Simulation summary

We ran DD-RSH-CAM on interstitial Y (Y_i) in trigonal YF3 [#165] and found that its transition level ε(3+/2+) measured from the VBM is 9.55 eV, its transition level ε(3+/2+) measured down from the CBM is 3.89 eV, its transition level ε(2+/+) measured from the VBM is 10.02 eV, its transition level ε(2+/+) measured down from the CBM is 3.43 eV, its transition level ε(+/0) measured from the VBM is 11.11 eV and its transition level ε(+/0) measured down from the CBM is 2.33 eV.
When Tb vacancy in BaTb2S4 [Pnma] (site 4c at 0.07 0.25 0.39) is calculated with HSE06 (remark: 4f levels left out), the transition level ε(3+/+) measured from the VBM is 0.23 eV, the transition level ε(3+/+) measured down from the CBM is 2.35 eV, the transition level ε(+/-) measured from the VBM is 0.93 eV, the transition level ε(+/-) measured down from the CBM is 1.65 eV, the transition level ε(-/3-) measured from the VBM is 1.35 eV and the transition level ε(-/3-) measured down from the CBM is 1.23 eV.
When a pair made of a substitutional Sr impurity at the Hf site and interstitial F (Sr_Hf–F_i) in monoclinic HfO2 is calculated with HSE06 (remark: Sr_Hf–F_i(-1) can rearrange into a lower defect; the host may rearrange around Sr_Hf–F_i(-1); Sr_Hf–F_i can rearrange into a lower defect), the transition level ε(-/3-) measured from the VBM is 2.24 eV and the transition level ε(-/3-) measured down from the CBM is 3.45 eV.
We ran DD-RSH-CAM on interstitial H (H_i) in sillimanite (Al2SiO5) and found that its transition level ε(+/-) measured from the VBM is 6.42 eV and its transition level ε(+/-) measured down from the CBM is 3.13 eV.
When antisite Zn on the S sublattice (ZnS) in tetragonal Zn3BeS4 [#121] is calculated with r²SCAN with HSE06 band edges, the transition level ε(2+/+) measured from the VBM is 1.85 eV, the transition level ε(2+/+) measured down from the CBM is 2.15 eV, the transition level ε(+/0) measured from the VBM is 2.15 eV, the transition level ε(+/0) measured down from the CBM is 1.85 eV, the transition level ε(0/-) measured from the VBM is 2.88 eV and the transition level ε(0/-) measured down from the CBM is 1.12 eV.
When a substitutional Ni impurity at the Ga site (NiGa) in tetragonal AgGaSiS4 [#82] is calculated with DD-RSH-CAM, the transition level ε(+/0) measured from the VBM is 0.23 eV, the transition level ε(+/0) measured down from the CBM is 4.05 eV, the transition level ε(0/-) measured from the VBM is 0.58 eV and the transition level ε(0/-) measured down from the CBM is 3.69 eV.
We ran DD-RSH-CAM on a S vacancy (VS) in monoclinic Sr3B2S6 [#15] (8f (0.07, 0.2, 0.93)) and found that its transition level ε(2+/+) measured from the VBM is 2.24 eV, its transition level ε(2+/+) measured down from the CBM is 1.99 eV, its transition level ε(+/0) measured from the VBM is 2.56 eV, its transition level ε(+/0) measured down from the CBM is 1.66 eV, its transition level ε(0/-) measured from the VBM is 3.84 eV and its transition level ε(0/-) measured down from the CBM is 0.39 eV.
When a substitutional F impurity at the Se site (FSe) in trigonal Ra2SrSe3 [#164] (2d (1/3, 2/3, z) with z = 0.85) is calculated with r²SCAN+rVV10 with HSE06 band edges, the transition level ε(+/0) measured from the VBM is 2.92 eV and the transition level ε(+/0) measured down from the CBM is 0.04 eV.
We ran r²SCAN with HSE06 band edges on a Ge vacancy (VGe) in orthorhombic Sr7GeN6 [#60] and found that its transition level ε(4+/3+) measured from the VBM is 0.52 eV, its transition level ε(4+/3+) measured down from the CBM is 1.63 eV, its transition level ε(3+/+) measured from the VBM is 1.21 eV, its transition level ε(3+/+) measured down from the CBM is 0.94 eV, its transition level ε(-/4-) measured from the VBM is 1.75 eV and its transition level ε(-/4-) measured down from the CBM is 0.40 eV.
We ran r²SCAN+rVV10 with HSE06 band edges on La on Ga's site in La2CuGaSe5 [Cmc21] and found that its transition level ε(+/0) measured from the VBM is 0.03 eV and its transition level ε(+/0) measured down from the CBM is 1.37 eV.
We ran PBE0 on a pair made of a substitutional Si impurity at the Zr site and a substitutional Si impurity at the Zr site (SiZr–SiZr) in monoclinic ZrO2 [#14] (remark: some electrons of Si_Zr–Si_Zr(-2) may be the host's own; a level of Si_Zr–Si_Zr may be missing) and found that its transition level ε(0/2-) measured from the VBM is 5.04 eV.
We ran r²SCAN with HSE06 band edges on a substitutional Al impurity at the Zn site (AlZn) in monoclinic ZnZrNb2O8 [#3] (remark: further charges may be stable) and found that its transition level ε(+/0) measured from the VBM is 4.11 eV.